We ran r2SCAN meta-GGA on delta-Ni5Ga3 and found that its resistivity at 300 K with current parallel to a is 12 micro-ohm cm, its b-axis resistivity at 300 K is 17 micro-ohm cm and its resistivity parallel to c at 300 K is 14 micro-ohm cm.

When Mg2Pd4GaSn (No. 166) is calculated with r2SCAN meta-GGA, the electronic density of states N(EF) with SO coupling is 0.29 per eV per atom.

When Nb6BiSb (No. 200) is calculated with r2SCAN meta-GGA (remark: metallic, and in good metals electrons carry most of the heat), the Pugh ratio (K/G) is 2.19, the longitudinal wave speed cL is 5.35 km s⁻¹, the vt is 2.85 km s⁻¹, the Debye velocity is 3.18 km s⁻¹, the Debye temp. is 357 K and the κL,min is 0.87 W m-1 K-1.

We ran r2SCAN+rVV10 on Ba4Ir2CuZn (No. 187) and found that its R at λ = 450 nm is 47 %, its R at λ = 550 nm is 41 %, its R at λ = 633 nm is 39 % and its R at λ = 650 nm is 38 %.

When PdInSb (No. 69) is calculated with r2SCAN meta-GGA, the B0 is 90 GPa.

We ran AM05 on Ba2P2O7 (No. 12) and found that its calculated bandgap energy is 4.89 eV.

When chromium replacing magnesium (CrMg) in majindeite (Mg2Mo3O8) (growth environment in which the defect forms most readily, lattice site 2b (1/3, 2/3, 0)) is calculated with r2SCAN with HSE06 band edges (remark: further charges may be stable), the formation energy at the VBM for charge state -2 is 6.21 eV.

We ran HSE06 hybrid DFT on K2TaF6 (No. 136) and found that its calculated bandgap energy is 2.05 eV.

We ran r2SCAN+U on CeBrCl2 (P21/m) and found that its distance between the nearest cerium and chlorine atoms is 2.92 Å and its distance between the nearest cerium and bromine atoms is 3.08 Å.

When Mn(SO2)2(AsF6)2 (No. 43) is calculated with r2SCAN+U, the phonon cutoff frequency is 1347 cm-1, the ⟨ωph⟩ is 353 cm-1, the ΘD from the first moment of the phonon DOS is 677 K, the maximum phonon gap is 388 cm-1, the vibrational energy at 0 K is 65.6 meV atom⁻¹ and the constant-volume specific heat capacity at 298 K is 0.716 J/(g K).

When InScCu2O2Te2 (P4mm) is calculated with PET-OMat-S (machine-learned potential), the lowest zone-center optical phonon frequency (negative if imaginary) is 20.38 cm-1.

We ran r2SCAN + SOC on positive charge carriers (holes) in BaDy2PdO5 (No. 127) and found that its Seebeck coefficient at 600 K and a carrier concentration of 1e+18 cm⁻³ is 833 uV/K, its Seebeck coefficient at 600 K and a carrier concentration of 1e+19 cm⁻³ is 634 uV/K, its Seebeck coefficient at 600 K and a carrier concentration of 1e+20 cm⁻³ is 436 uV/K and its Seebeck coefficient at 600 K and a carrier concentration of 1e+21 cm⁻³ is 240 uV/K.

When Sc6Ag4AlIn (No. 139) is calculated with r2SCAN meta-GGA, the lowest zone-center optical phonon frequency (negative if imaginary) is 46.00 cm-1.

When Ca2PdPtGe4 (No. 38) is calculated with r2SCAN meta-GGA, the optical dielectric constant (real part, 633 nm) is 3.0 and the absorptive part ε2 of the complex permittivity for 633 nm light is 13.

When Sc2Pd2Al (No. 71) is calculated with r2SCAN meta-GGA, the worst-axis ρ0λ is 39.8 ×10⁻¹⁶ Ω m².

We ran r2SCAN meta-GGA on MgGeB2O6 (No. 15) and found that its average phonon frequency of the Mg atoms is 368 cm-1, its average phonon frequency of the Ge atoms is 274 cm-1, its average phonon frequency of the B atoms is 803 cm-1 and its average phonon frequency of the O atoms is 567 cm-1.